Simulation summary

Crystal  Symmetry  Method  rms atomic displacement of barium per Cartesian direction at 0 K [angstrom]  rms atomic displacement of strontium per Cartesian direction at 0 K [angstrom]  rms atomic displacement of boron per Cartesian direction at 0 K [angstrom]  rms atomic displacement of oxygen per Cartesian direction at 0 K [angstrom]
Ba₂Sr(BO₃)₂  R3̄m  r2SCAN  0.039  0.039  0.055  0.065